Within r2SCAN+rVV10, Hg2NaAsBr2 (I-42d, no. 122) is found to have a calculated density of 5.89 g/cm3 and a cohesive energy of 2.16 eV per atom.

tantalum titanium carbide (TaTiC2) (P4/nmm, no. 129) ((2+2) SL) was studied in DFT-PBEsol, where its calculated density equals 10.02 g/cm3, its average distance from each atom to its closest neighbor equals 2.136 Å, its a-axis lattice constant equals 3.097 Å, its unit-cell parameter c equals 8.743 Å, its average distance from Ta to its 6 nearest neighbors equals 2.196 Å and its average distance from Ti to its 6 nearest neighbors equals 2.181 Å.

cesium sodium chloride (CsNa4Cl5) (Pmmn, no. 59) was studied in r2SCAN+rVV10, where its calculated density equals 2.66 g/cm3, its energy relative to competing phases equals 58 meV per atom and its cohesive energy equals 3.31 eV per atom.

VNaTeO6 (Imma, no. 74) was studied in DFT-r2SCAN, where its calculated density equals 3.99 g/cm3 and its cohesive energy equals 4.53 eV per atom.

YB2C (R-3m, no. 166) was studied in DFT-r2SCAN, where its calculated density equals 4.49 g/cm3, its energy relative to competing phases equals 45 meV per atom, its cohesive energy equals 6.60 eV per atom and its DOS at the Fermi level equals 0.22 per eV per atom.

tantalum molybdenum chloride (TaMoCl7) (P42/mmc, no. 131) was studied in r2SCAN+rVV10, where its calculated density equals 3.72 g/cm3, its energy relative to competing phases equals 126 meV per atom and its cohesive energy equals 3.99 eV per atom.

Te3O5F2 (P21, no. 4) was studied in r2SCAN+rVV10, where its calculated density equals 5.75 g/cm3 and its cohesive energy equals 3.76 eV per atom.

Within DFT-r2SCAN, barium manganese silicide (BaMnSi) (P4mm, no. 99) is found to have a calculated density of 4.38 g/cm3, an energy relative to competing phases of 45 meV per atom, a cohesive energy of 3.69 eV per atom and a DOS at the Fermi level of 0.36 per eV per atom.

potassium mercury fluoride (K2HgF2) (I4/mmm, no. 139) was studied in r2SCAN+rVV10, where its calculated density equals 4.66 g/cm3, its energy relative to competing phases equals 123 meV per atom and its cohesive energy equals 3.12 eV per atom.

HfZrSn intermetallic (I4/mmm, no. 139) was studied in DFT-r2SCAN, where its calculated density equals 9.53 g/cm3 and its cohesive energy equals 5.55 eV per atom.

MnI2·2H2O (Pmmm, no. 47) was studied in r2SCAN+rVV10, where its calculated density equals 2.85 g/cm3, its energy relative to competing phases equals 152 meV per atom and its cohesive energy equals 3.22 eV per atom.

lithium bismuth oxide (Li11BiO8) (C2/c, no. 15) was studied in DFT-r2SCAN, where its calculated density equals 3.81 g/cm3, its energy relative to competing phases equals 22 meV per atom and its cohesive energy equals 3.97 eV per atom.